Calculated properties

Q: What does DFT-PBE give for Al4NiCo (P4/nmm, no. 129)?
A: The volume of the unit cell is 182.3 Å³, the number of formula units Z is 2 and the volume per atom is 15.19 Å³.

Q: What does SevenNet-0 (machine-learned potential) give for VLi2F6 (P-31m, no. 162)?
A: The volume of the conventional unit cell (9 atoms) is 95.76 Å³.

Task: estimate the PET-OMat-S (machine-learned potential) result for InPtTi (P6_3/mmc, no. 194).
Answer: conventional cell volume (Z = 2) 105.9 Å³ and volume per atom 17.65 Å³

Q: What does DFT-r2SCAN give for Ca5In (P-1)?
A: The cell volume V is 224.9 Å³ and the number of formula units Z is 1.

Task: estimate the r²SCAN+rVV10 result for Tl4GeSiSe6 (P1).
Answer: cell volume 345.2 Å³ and number of atoms in the cell 12

Q: What does PET-OMat-S (machine-learned potential) give for CaHSCl (P6_3mc, no. 186)?
A: The unit cell volume (8 atoms) is 207.5 Å³.

Task: estimate the DFT-r2SCAN result for AlCs2HF4 (P4/mmm, no. 123).
Answer: conventional cell volume (Z = 1) 165.7 Å³ and volume per atom 20.71 Å³

Q: What does PET-OMat-S (machine-learned potential) give for Sn4Ru (P3_121, no. 152)?
A: The cell volume is 357.3 Å³ and the number of formula units Z is 3.